Calculated properties

barium hexafluorostannate (BaSnF6) (R-3) was studied in the RPA on formation and cohesion (on r²SCAN's orbitals), where its cohesive energy in the random-phase approximation equals 4.47 eV per atom.

Sr$_2$BN$_2$F (Pnma) was studied in the RPA on formation and cohesion (on r²SCAN's orbitals), where its cohesive energy in the random-phase approximation equals 5.13 eV per atom and its RPA-calculated E$_{form}$ equals -1.98 eV per atom.

Within the RPA on formation and cohesion (on r²SCAN's orbitals), NbAu$_8$ (I4/mmm) is found to have a cohesive energy in the random-phase approximation of 3.65 eV per atom and a RPA-calculated E$_{form}$ of 0.047 eV per atom.

Within the RPA on formation and cohesion (on r²SCAN's orbitals), SrNb$_4$O$_6$ (P4/mmm) is found to have a cohesive energy in the random-phase approximation of 6.58 eV per atom and a RPA-calculated E$_{form}$ of -2.57 eV per atom.

Within the RPA on formation and cohesion (on r²SCAN's orbitals), Ti2TaO2N (Amm2) is found to have a cohesive energy in the random-phase approximation of 6.69 eV per atom.

TiMoN$_2$ (P6$_3$/mmc) was studied in the RPA on formation and cohesion (on r²SCAN's orbitals), where its cohesive energy in the random-phase approximation equals 6.03 eV per atom.